Task: estimate the DFT-r2SCAN result for Cu2Te2O5Br2 (P-4) (at 600 K).
Answer: lattice thermal conductivity within one 100 nm grain (a) 0.49 W/(m K), lattice thermal conductivity within one 100 nm grain (b) 0.49 W/(m K) and lattice thermal conductivity within one 100 nm grain (c) 0.73 W/(m K)

Q: What does DFT-r2SCAN give for uranium borocarbide (Cmcm, orthorhombic)?
A: The states at Fermi level with spin-orbit coupling is 0.86 per eV per atom.

Task: estimate the DFT-r2SCAN result for the (110) surface of Yb2MgS4 (Fd-3m) (ending in YbS2 over YbMgS2 and, on the other side, ending in YbMgS2 over YbS2).
Answer: mean surface energy 0.64 J/m² and mean tensile surface stress averaged over directions 0.0 N/m

Q: What does DFT-r2SCAN give for Sc3RhAl2 (P4/mmm)?
A: The electrons per atom (filled shells, Sc 3d) is 1.9, the band centre from the Fermi level (filled shells, Sc 3d) is -2.10 eV, the electrons per atom (filled shells, Rh 4d) is 8.4, the band centre from the Fermi level (filled shells, Rh 4d) is -2.87 eV, the electrons per atom (filled shells, Al 3p) is 2.4 and the band centre from the Fermi level (filled shells, Al 3p) is -2.60 eV.